Within r²SCAN with HSE06's shift, amorphous Sb31Ge29Te27Se13 (remark: a learned potential made the glass) is found to have a n (λ = 1550 nm) of 4.906. Within r²SCAN with HSE06's shift, glassy Se-As-Si-Sb (19 at.% As, 18 at.% Si and 5 at.% Sb, balance Se) (remark: a learned potential made the glass) is found to have a n (λ = 1550 nm) of 2.459. Within r²SCAN with HSE06's shift, amorphous Sb36As14Se50 (remark: a learned potential made the glass) is found to have a n (λ = 1550 nm) of 3.424. Within r²SCAN with HSE06's shift, amorphous Ge17As6Se57Te20 (remark: a learned potential made the glass) is found to have a n (λ = 1550 nm) of 2.829. Within r²SCAN with HSE06's shift, glassy Se-Sb-As (34 at.% Sb and 20 at.% As, balance Se) (remark: a learned potential made the glass) is found to have a n (λ = 1550 nm) of 3.595. Within r²SCAN with HSE06's shift, glassy Te-Ga-Se (27 at.% Ga and 14 at.% Se, balance Te) (remark: a learned potential made the glass) is found to have a n (λ = 1550 nm) of 3.533. glassy Se-Ge-Te-Sb (28 at.% Ge, 24 at.% Te and 5 at.% Sb, balance Se) was studied in r²SCAN with HSE06's shift (remark: a learned potential made the glass), where its n (λ = 1550 nm) equals 3.090. Within r²SCAN with HSE06's shift, glassy S-Se-As (40 at.% Se and 12 at.% As, balance S) (remark: a learned potential made the glass) is found to have a n (λ = 1550 nm) of 2.452.